Simulation summary

Calculations on scheelite hafnium germanate with r2SCANh yield a unit cell volume (Z = 4) of 246.2 Å³.
Calculations on HfWFe₄ (P6₃mc) with PET-OMat-S (machine-learned potential) yield a volume of the conventional unit cell of 155.9 Å³ and a number of formula units Z of 2.
Calculations on Si5GeC2Sn2 (Cm) with GGA-PBEsol yield a conventional cell volume of 365.5 Å³ and a number of formula units Z of 2.
With GGA-PBEsol, we obtain for SrCo₂O₄ (Pnma) a unit cell volume of 275.2 Å³ and a number of atoms in the cell of 28.
Calculations on Na₂Li₅O₂Cl₃ (I4/mmm) with r²SCAN yield a unit cell volume of 334.6 Å³ and a number of atoms in the cell of 24.
With GGA-PBE, we obtain for Sr3BiBO3 (P63/mmc) a volume of the conventional unit cell of 352.2 Å³, a number of formula units Z of 2 and a volume per atom of 22.01 Å³.
Calculations on K₃Rh₃Te₅Se (Cm) with r²SCAN yield a volume of the unit cell (24 atoms) of 654.2 Å³ and a volume per atom of 27.26 Å³.
With r²SCAN, we obtain for rock-salt lithium bromide a unit cell volume (8 atoms) of 164.6 Å³.